Calculated properties

Within r²SCAN+U, Cr2TeO6 (P42/mnm) is found to have a pressure coefficient dω/dp of the highest optical phonon of 5.3 cm-1/GPa, a Grueneisen coefficient of the highest-lying vibrational mode of 1.48, a γ_min for phonon modes with ω ≥ 50 cm-1 of -5.4 and a volumetric elastic modulus of 220 GPa.

Within r²SCAN+rVV10, a Ca2GeO4(100) [Pnma]/BaS3(101) [P-421m] junction, lattice match 2 is found to have a W_sep of 0.768 J m⁻², a shortest interatomic distance across the interface of 2.64 Å and an interface dipole Δ of -1.23 eV.

A (001)-oriented surface of CoCu2 (I4/mmm) (slab thickness = 5.5 Å) was studied in DFT-PBEsol, where its mean NN distance equals 2.452 Å, its film thickness (nucleus to nucleus) equals 3.547 Å and its minimum nearest-neighbour distance equals 2.452 Å.

KLiTcCl6 (P-31c) was studied in r²SCAN+rVV10, where its E_above_hull equals 40 meV atom⁻¹, its cohesive energy (E_coh) equals 3.49 eV per atom and its crystallographic density Dx equals 2.51 g/cm3.

Within r²SCAN+rVV10 shifted to the HSE06 gap, Y2InCl7 (Pnma) is found to have a n∞ of 1.90, a high-frequency relative permittivity of 3.62, a n(589 nm) of 1.95, a Δn (long-wavelength limit) of 0.034, an optical anisotropy Δn (589 nm) of 0.036 and an Abbe number of 27.

Within DFT (r2SCAN), BaCaLa2Ir (P4/mmm) is found to have a density of states at the Fermi energy including spin-orbit interaction of 0.75 per eV per atom.

Within r²SCAN+U, Co3Cr3Sb2O16 (P1) is found to have a net magnetization of 0.29 μ_B/atom.

Within hybrid DFT (HSE06), sodium zinc phosphate (NaZnPO4) (I-4) is found to have a calculated Eg of 6.00 eV.

Within DFT (r2SCAN), the 155Gd Mössbauer spectrum of GdHPo (P-6m2) is found to have a Gd Mössbauer isomer shift with respect to a source in SmPd3 of 0.65 mm/s, an e²qQ for Gd of 2.12 mm/s, an electric field gradient (EFG) Vzz at gadolinium nuclei of 4.81 ×10²¹ V/m² and a ηQ(Gd) of 0.00.

Within PBEsol+DMFT at 600 K with a fixed double counting, trimanganese carbide (Mn3C) (Pnma) is found to have a magnetic-ion contribution to the states at the poorer edge of the DMFT gap (0 if there is no gap or a wide band sets it) of 0.00 %.

Within hybrid DFT (HSE06), chalcopyrite ZnSiSb2 (biaxially strained by +1% in the (100) plane) is found to have a unit-cell edge length c of 12.06 Å, a crystallographic density Dx of 5.016 g/cm3, a mean NN distance of 2.612 Å, a smallest first-neighbour distance of zinc of 2.654 Å, a longest Zn–X distance (X = first-shell neighbor) of 2.656 Å and a lattice strain Δd/d0 of the (100) planes of -0.897 %.

copper metaphosphate (CuP2O6) (C2/c) was studied in DFT (r2SCAN), where its Bader volume averaged over Cu sites equals 9.4 Å3, its Bader volume averaged over P sites equals 2.9 Å3 and its Bader volume averaged over O sites equals 15.2 Å3.

Within DFT (LDA), P substituting for O (site 2 of 3) in CaSeO3 (P21/c) (1 in 24) is found to have a total spin moment per cell of 1.001 μ_B and a maximum local spin moment of 0.321 μ_B.

Nb3S2 (I4/mmm) was studied in r²SCAN+rVV10, where its stiffness coefficient c11 equals 339 GPa, its stiffness coefficient c12 equals 116 GPa, its stiffness coefficient c13 equals 29.2 GPa, its stiffness coefficient c33 equals 48.3 GPa, its stiffness coefficient c44 equals 40.1 GPa and its stiffness coefficient c66 equals 135 GPa.

Within HSE03+SOC, HfTeSe4 (C2/m) is found to have a calculated Eg^dir of 0.761 eV and a directional harmonic mean hole mass ⟨1/mh*⟩⁻¹ of 0.175 mₑ.

ZnScTe (R-3m) was studied in r²SCAN+rVV10, where its Bader volume averaged over Zn sites equals 19.2 Å3, its Bader volume averaged over Sc sites equals 12.0 Å3 and its Bader volume averaged over Te sites equals 45.3 Å3.

TaCu2Au3 (P4/mmm) was studied in DFT (r2SCAN), where its bare intraband plasma frequency ħω_p equals 6.61 eV, its minimum unscreened plasma energy over polarizations equals 5.50 eV, its plasmonic quality factor −ε1/ε2 at 633 nm equals 0.95, its solar-weighted absorptance of an optically thick sample equals 29 %, its daylight transmission at 10 nm thickness equals 35 % and its width of the photon-energy range with hyperbolic dispersion equals 0.00 eV.

Within DFT (r2SCAN), Sc2NiPtAs2 (Pm) is found to have an E_above_hull of 39 meV atom⁻¹, a cohesive energy (E_coh) of 5.17 eV per atom, a crystallographic density Dx of 7.70 g/cm3 and a spin-orbit-corrected formation energy per atom of -1.140 eV per atom.

Ti3Zn2Al (Cmmm) was studied in DFT-PBEsol, where its minimum optical phonon frequency ω_min at the Γ point (imaginary modes negative) equals 132.3 cm⁻¹.

NbRhSi (Pnma) was studied in r²SCAN + spin-orbit coupling (remark: The undoped crystal's own electrons and holes change the coefficient by 10 μV/K or more up to 10²¹ per cm³ at 300 K, up to 10²¹ at 600 K and up to 10²¹ at 900 K, and the second set's often at heavier doping and lower temperature too. Those values hang on the overlap, and on giving electrons and holes the same relaxation time. HSE06 gives these bands no gap), where its undoped Seebeck coefficient at 300 K equals 11 μV K⁻¹, its undoped Seebeck coefficient at 600 K equals 10 μV K⁻¹ and its undoped Seebeck coefficient at 900 K equals 6 μV K⁻¹.

NaMg3Al6Si6O18(BO3)3(OH)4 (R3m) was studied in DFT (r2SCAN), where its largest electro-optic tensor element rij equals 1.03 pm/V, its largest product of the cubed refractive index and the Pockels coefficient equals 4.27 pm/V and its largest n³r divided by the dielectric constant along the field equals 0.79 pm/V.

A Cl-on-S substitution (Cl_S) in zinc phosphorus trisulfide (Zn2P2S6) (C2/m) (crystallographic position 8j, x/a = 0.25, y/b = 0.33, z/c = 0.25) was studied in hybrid DFT (HSE06), where its charge-state transition level (1+/1-) referenced to the VBM equals 1.70 eV and its charge-state transition level (1+/1-) under the CBM equals 1.48 eV.

Within r²SCAN+rVV10, CaTiN2 (P3m1) is found to have a calculated Eg^dir of 2.362 eV.

Within r²SCAN with HSE06 band edges, a Hf monovacancy (V_Hf) in hafnium disulfide (HfS2) (Fd-3m) (growth conditions giving the lowest defect formation energy) (remark: further charges may be stable) is found to have a defect formation energy with EF halfway between the VBM and CBM of 2.85 eV.

SrHg2Br6 (C2/m) was studied in r²SCAN+rVV10 shifted to the HSE06 gap, where its n∞ equals 2.05, its high-frequency relative permittivity equals 4.21, its n(589 nm) equals 2.19, its Δn (long-wavelength limit) equals 0.213, its optical anisotropy Δn (589 nm) equals 0.286 and its photon energy hν at the 1 per micron onset of direct absorption equals 2.54 eV.

Cs3Sc2AlSb3H3 (R3) was studied in DFT-PBEsol (remark: without LO-TO splitting), where its ω_max(Γ) equals 1581 cm⁻¹.

ZrTi2Ni3PdAs4 (Pm) was studied in DFT (r2SCAN) (remark: metallic, and in good metals electrons carry most of the heat), where its B/G ratio equals 2.22, its longitudinal wave speed cL equals 5.57 km s⁻¹, its vt equals 2.95 km s⁻¹, its average elastic wave velocity vm equals 3.30 km s⁻¹, its Debye temperature equals 393 K and its lower limit of lattice thermal conductivity equals 1.0 W m-1 K-1.

Within DFT (LDA), CaAuZn2Si (I4mm) (-3.6% uniaxial strain along [100]) is found to have a minimum optical phonon frequency ω_min at the Γ point (imaginary modes negative) of 96.05 cm⁻¹.

Within DFT (r2SCAN), luzonite-type Ga0.75Al0.25As is found to have a hole Fröhlich polaron binding energy of 7 meV and a Fröhlich binding energy for electrons of 3 meV.

SrEr2Se4 (Pnma) was studied in r²SCAN+rVV10 shifted to the HSE06 gap (remark: 4f levels left out), where its calculated offset of the absorption onset above the band gap equals 0.79 eV, its photon energy hν at the 10 per micron onset of direct absorption equals 3.58 eV, its α at 589 nm (direct transitions only) equals 0.00 per μm and its limiting efficiency of a 0.5-micrometre-thick solar cell based on the direct absorption spectrum equals 5.4 %.

YScGeO5 (C2/c) was studied in r²SCAN + spin-orbit coupling, where its spin-splitting energy ΔE (VB) equals 0.00 meV, its spin-splitting parameter α of the valence band equals 0.00 eV Å, its conduction band spin-splitting energy equals 0.00 meV and its spin-splitting parameter α of the conduction band equals 0.00 eV Å.

amorphous Ga12Ge11.5Sb8Se68.5 was studied in a learned potential, where its dens. equals 4.480 g/cm3, its number of atoms per unit volume equals 33.49 atoms/nm³ and its ⟨r⟩ equals 2.655.